Calculated properties

| Formula | Symmetry | Functional | Remark | Energy to give off solid S [eV per S atom] |
|---|---|---|---|---|
| CuPS | Pbcn | r²SCAN | the crystal is unstable | 0.45 |